Simulation summary

Cl6 Co1 Cs2 Mn1 (P3̄m1) / r²SCAN+U+rVV10 (remark: the magnetic order is undecided) / total spin moment per formula unit 2.0 μB
Cs1 K1 Rh2 Te4 (R3̄m) / r²SCAN / magnetic moment 0.00 μB/formula unit
Cl3 Li1 Sn1 (R3c) / rev-vdW-DF2 / magnetic moment 0.00 μB per formula unit
Br6 Ca1 K1 Ti1 (C2/c) / r²SCAN+U+rVV10 / magnetic moment 1.00 μB/formula unit
Cr11 K1 O17 (R3m) / PBE+U (remark: another spin order may be lower) / net moment per formula unit 33.00 μB
Rb2NaNpF6 (P-1) / r²SCAN / net moment per formula unit 4.0 μB
KLiMg2Bi2 (P4/nmm) / HSEsol / total magnetic moment 0.00 μB/formula unit
Ge2 Ni3 Si1 (P2₁/c) / GGA-PBEsol / net moment 0.00 μB/formula unit
LiEr6S8 (Fm-3m) / r²SCAN+rVV10 (remark: 4f moments left out) / net moment 0.00 μB/formula unit
F2 Ge1 (P2₁2₁2₁) / r²SCAN+rVV10 / magnetic moment 0.00 μB per formula unit
Co1 Fe6 Si1 (R3m) / r²SCAN / magnetic moment 16.6 μB per formula unit
Au1 Co2 Pd1 Pt4 (P4mm) / HSE12 (remark: another spin order may be lower) / total magnetic moment per formula unit 5.71 μB
Cu2 Fe5 V1 (I4/mmm) / WC (remark: doubtful; another spin order may be lower) / net magnetic moment 10.76 μB/formula unit
Ac1 Al1 Cl6 (P4̄) / r²SCAN+rVV10 / magnetic moment 0.00 μB per formula unit
Bi1 Rb1 Sn1 (C222₁) / r²SCANh / magnetic moment 0.00 μB/formula unit
Ca2 H6 Ni1 (Fm3̄m) / r²SCAN / net moment 0.00 μB/formula unit